DFT results

| compound | space group | theory | remark | result |
|---|---|---|---|---|
| monoclinic ZnGaAlS$_2$O$_2$ | #5 | PBEsol+D3(BJ) | doubtful: it includes the strain energy of another functional's geometry | formation energy -1.44 eV per atom |
| monoclinic RbMnP$_2$O$_7$ | #14 | r2SCAN+U | - | elastic constant (C11) 90.0 GPa; elastic constant (C12) 38.3 GPa; elastic constant (C13) 27.5 GPa; elastic constant (C22) 129 GPa; elastic constant (C23) 28.7 GPa; elastic constant (C33) 111 GPa |
| tetragonal LaOsSi$_3$ | #107 | HSE06 | - | theoretical band gap 0.00 eV |
| monoclinic Sr$_8$In$_2$Sn | #12 | r2SCAN | - | shear modulus 12.9 GPa; Young's modulus 31.9 GPa; Poisson ratio 0.24; density 3.86 g/cm³; hydrostatic bulk modulus 19.4 GPa; universal anisotropy index 1.1 |